First-principles data

With r²SCAN, we obtain for TaNb3Ru4 in P4/mmm a DOS at the Fermi level of 0.87 per eV per atom. Calculations on La7PtCl12 in R-3 with r2SCAN+rVV10 yield a DOS at the Fermi level of 0.25 per eV per atom.